Q: What does DFT (PBEsol) give for VP2 in C2/m?
A: The E_f is -0.74 eV per atom.

Q: What does r2SCAN+rVV10 give for Rh₂BaF₁₂ in P1̄?
A: The average volume of barium atoms by Bader partitioning is 22.5 Å3, the average volume of rhodium atoms by Bader partitioning is 9.5 Å3 and the average volume of fluorine atoms by Bader partitioning is 13.2 Å3.